Calculated properties

Crystal & Symmetry & System & Functional & Remark & Result \\
\hline
AuInGa & P4/nmm & - & DFT (r2SCAN) & - & formation energy -0.25 eV per atom \\
HoCuP2 & P4/nmm & - & DFT (r2SCAN) & - & formation energy -1.00 eV per atom \\
Co2Pt & Pnma & - & DFT (r2SCAN) & - & electrons per atom (filled shells, Co 3d) 7.7; band centre from the Fermi level (filled shells, Co 3d) -2.81 eV; electrons per atom (filled shells, Pt 5d) 9.1; band centre from the Fermi level (filled shells, Pt 5d) -3.97 eV \\
NaBaP3O9 & P212121 & at 600 K & DFT (r2SCAN) & - & cubic forces at classical thermal displacements percent of harmonic 19 \\
Ba3Ir4Ge16 & I4/mmm & - & DFT (r2SCAN) & metallic, and in good metals electrons carry most of the heat & bulk over shear modulus 3.08; longitudinal sound speed 4.05 km/s; transverse sound speed 1.93 km/s; mean sound speed 2.17 km/s; Debye temperature 234 K; minimum lattice thermal conductivity 0.58 W/(m K) \\
TiNb3C2 & P3m1 & - & HISS & - & density of states within about 0.2 eV of the Fermi level 0.469 states/eV per atom \\
SrB2PtO6 & R-3 & (11-20) biaxial strain, ε = +2% & DFT (r2SCAN) & - & lowest optical phonon at the zone centre (negative if imaginary) 110.0 cm⁻¹; mean electronic relative permittivity 4.112; long-wavelength refractive index (mean over directions) 2.028 \\
largely disordered AlZr/amorphous ZrO2 stack, with 4.5 interfacial O atoms per nm² & - & - & DFT (r2SCAN) & a learned potential made the glass & work function of the parted electrode 3.645 eV \\
Ti2Tc5Ge2 & P3m1 & - & DFT-PBEsol & - & density 9.61 g/cm³; energy above competing phases 54 meV/atom; states at Fermi level 0.96 per eV per atom \\
Eu(SO4)Cl & P21/c & - & DFT (r2SCAN) & - & quadrupole coupling size (Cl) 9.52 MHz; highest NQR line (Cl) 5.00 MHz \\
Pb6S2SeTe3 & C2/m & - & SevenNet-0 (machine-learned potential) & - & lowest optical phonon at the zone centre (negative if imaginary) 27.77 cm⁻¹ \\
beta-CrAsO4 & - & - & r2SCAN+U & - & rms displacement along one axis at 298 K (Cr) 0.061 Å; rms displacement along one axis at 298 K (As) 0.060 Å; rms displacement along one axis at 298 K (O) 0.078 Å \\
Cd2GeSiP4 & I-4 & - & TASK & doubtful & mean electron effective mass 0.28 electron masses \\
γ-CoV2O6 & P-1 & absolute temperature 300 K & r2SCAN+U & - & cubic forces at classical thermal displacements percent of harmonic 15; four phonon percent of heat carrying phonons scattering 7; tunnelling percent of conductivity 12 \\
Y2GeTaN5 & Cmc21 & - & hybrid DFT (HSE06) & - & calculated least direct gap 1.44 eV; calculated band gap with spin-orbit coupling 1.14 eV; calculated least direct gap with spin-orbit coupling 1.43 eV \\
MgAgGa4 & P2/m & - & DFT (r2SCAN) & - & colour CIELAB (L*) 92; colour CIELAB (a*) 0.00; colour CIELAB (b*) -1; colour CIELAB (C*) 1 \\
La2O & P4/mmm & (1 1 0)-oriented surface, film thickness 10.2 Å & hybrid DFT (HSE06) & - & density of states within about 0.2 eV of the Fermi level 0.784 states/eV per atom \\
CaSn2F6 & P-1 & Sb on Sn's site, site 2i at 0.49 0.24 0.13 & hybrid DFT (HSE06) & further charges may be stable & transition level above valence band (+1/-3) 3.16 eV; transition level below conduction band (+1/-3) 1.13 eV \\
Mg3Si2O5(OH)4 & P31m & - & DFT (r2SCAN) & - & bulk modulus 70 GPa \\
Cs3Co(NO2)6 & Fm-3 & - & r2SCAN+U & - & energy above hull 93 meV/atom; density 3.45 g/cm³ \\
Na5V3Cl12 & P-62m & - & hybrid DFT (HSE06) & - & sizes of the largest moments within atomic spheres (V) 2.27 μB \\
SrFeAl3 & Pm-3m & - & DFT (r2SCAN) & - & net magnetic moment 0.18 μB per atom \\
MnAg3 & Pm-3m & at the lattice parameters of MnPt3 & SevenNet-l3i5 (machine-learned potential) & - & shear modulus (Hill average) 43.86 GPa; Young's modulus (Hill average) 121.1 GPa; elastic constant C11 200.8 GPa; elastic constant C12 153.9 GPa; elastic constant C44 66.60 GPa; Poisson's ratio (Hill average) 0.381 \\
CaSnTe2 & R-3m & - & DD-r2SCANH & - & calculated band gap 1.67 eV \\
KGaF4 & Cmcm & - & DFT (r2SCAN) & - & mean Bader charge (K) 0.91 e; mean Bader charge (Ga) 2.22 e; mean Bader charge (F) -0.78 e \\
KNaCuCl3 & Cmcm & - & DFT (r2SCAN) & - & electrons per atom (filled shells, K 3p) 6.0; band centre from the valence band top (filled shells, K 3p) -13.68 eV; electrons per atom (filled shells, Cu 3d) 9.9; band centre from the valence band top (filled shells, Cu 3d) -0.52 eV; electrons per atom (filled shells, Cl 3p) 5.7; band centre from the valence band top (filled shells, Cl 3p) -3.72 eV \\
Ca2Ga2Si & C2/m & - & DFT (r2SCAN) & - & nearest neighbours (Ga–Ga) 2.38 Å; nearest neighbours (Ga–Si) 2.41 Å; nearest neighbours (Ca–Ga) 3.06 Å; nearest neighbours (Ca–Si) 3.11 Å \\
film of orthorhombic LaAsTe(100) on rhombohedral AlF3(10-11) & - & - & r2SCAN+rVV10 & - & work of separation 0.68 J/m²; shortest distance across 2.57 Å; interface dipole -2.49 eV \\
YIr2Al10 & Cmcm & - & DFT (r2SCAN) & - & bulk modulus 131 GPa \\
Sr2Hf3O8 & C2/m & Nb on Hf's site, site 4h at 0 0.26 0.5 & DD-RSH-CAM & - & transition level above valence band (+1/0) 4.82 eV; transition level below conduction band (+1/0) 2.82 eV; transition level above valence band (0/-1) 5.79 eV; transition level below conduction band (0/-1) 1.85 eV; transition level above valence band (-1/-2) 6.70 eV; transition level below conduction band (-1/-2) 0.93 eV \\
Na2In2Te3Se & C2 & - & r2SCAN+rVV10 & - & electron mass (at 7° from [10−1]) 0.22 m_e; electron mass (along b) 0.25 m_e; electron mass (at 27° from the normal to the ab plane) 0.26 m_e \\
MgLa2SiO6 & R-3 & - & EV93 & - & mean electronic relative permittivity 4.642; long-wavelength refractive index (mean over directions) 2.155; birefringence (extraordinary less ordinary index) -0.017 \\